Computed values

TaRh5 [P-62m]; DFT (PBEsol); lowest optical-branch frequency at the BZ center (negative for an imaginary mode) 134.0 cm^-1; phonon resistivity ρph perpendicular to c at T = 300 K 32.21 uOhm cm; c-axis ρe-ph at 300 K 24.23 uOhm cm; electron-phonon interaction constant lambda 0.578; electronic mean free path at T = 300 K 3.481 nm
ordered Na0.5Li0.5Se [P-6m2]; HISS; lowest optical-branch frequency at the BZ center (negative for an imaginary mode) -49.07 cm^-1
InAlPSb [P222_1]; DFT-LDA; lowest optical-branch frequency at the BZ center (negative for an imaginary mode) 48.20 cm^-1
InGa2Al2N5 [R3m]; r2SCAN meta-GGA; lowest optical-branch frequency at the BZ center (negative for an imaginary mode) 73.47 cm^-1
CaRhCoSnSi [Imm2]; SevenNet-0 (machine-learned potential); lowest optical-branch frequency at the BZ center (negative for an imaginary mode) 76.12 cm^-1
SrHfV2O8 [C2/m], +1.5% strain along [001], no Poisson relaxation; r2SCAN meta-GGA; lowest optical-branch frequency at the BZ center (negative for an imaginary mode) 36.03 cm^-1; ε∞ (isotropic average) 3.573; directionally averaged long-wavelength refractive index 1.890
SrIrSi [P4/nmm]; HSE06 hybrid DFT; lowest optical-branch frequency at the BZ center (negative for an imaginary mode) 96.82 cm^-1
TaVIr2O8 [Immm], biaxial ε∥ = +1%, (001) plane; DFT (PBEsol); lowest optical-branch frequency at the BZ center (negative for an imaginary mode) 39.43 cm^-1
Ti2N2S [I4/mmm]; r2SCAN meta-GGA; lowest optical-branch frequency at the BZ center (negative for an imaginary mode) 81.57 cm^-1
C36H30N4 [P-1]; rVV10; lowest optical-branch frequency at the BZ center (negative for an imaginary mode) 48.65 cm^-1
CsLuS2 [R-3m]; SevenNet-0+D3(BJ) (machine-learned potential); lowest optical-branch frequency at the BZ center (negative for an imaginary mode) 54.85 cm^-1
NiSi [P2_13], in the unit cell of NiGe; PET-OMAD-S (machine-learned potential); lowest optical-branch frequency at the BZ center (negative for an imaginary mode) 88.36 cm^-1
alpha-Bi2O3, biaxial ε∥ = +0.8%, (001) plane; DFT (PBEsol); lowest optical-branch frequency at the BZ center (negative for an imaginary mode) 41.15 cm^-1; ε∞ (isotropic average) 6.800; directionally averaged long-wavelength refractive index 2.608; vs expt.: unstrained Bi2O3 (monoclinic, P21/c): refractive index = 2.45 (at 589 nm, only one index listed)
HfGeO4 [I4_1/a], +1.2% [100] uniaxial strain; r2SCAN meta-GGA; lowest optical-branch frequency at the BZ center (negative for an imaginary mode) 141.5 cm^-1; ε∞ (isotropic average) 4.350; directionally averaged long-wavelength refractive index 2.086
TiPt4Al3 [I4/mmm], in the unit cell of TiRu4Al3; DFT (PBEsol); lowest optical-branch frequency at the BZ center (negative for an imaginary mode) 49.01 cm^-1
CrCo2 [Cmcm]; HSE06 hybrid DFT; lowest optical-branch frequency at the BZ center (negative for an imaginary mode) 146.0 cm^-1